Simulation summary

DFT (r2SCAN) run on Ga4Nb5 (space group P6_3/mcm) finished: mean on site force constant (Nb) = 191 N/m, mean on site force constant (Ga) = 163 N/m
DFT (r2SCAN) run on huntite-type Al3B4O12Y finished: mean on site force constant (Y) = 212 N/m, mean on site force constant (Al) = 319 N/m, mean on site force constant (B) = 644 N/m, mean on site force constant (O) = 380 N/m
DFT (r2SCAN) run on Hf6Al2N (space group Fm-3m) finished: mean on site force constant (Hf) = 156 N/m, mean on site force constant (Al) = 97 N/m, mean on site force constant (N) = 191 N/m
DFT (r2SCAN) run on CdGaNO (space group Pca2_1) finished: mean on site force constant (Cd) = 143 N/m, mean on site force constant (Ga) = 301 N/m, mean on site force constant (O) = 167 N/m, mean on site force constant (N) = 292 N/m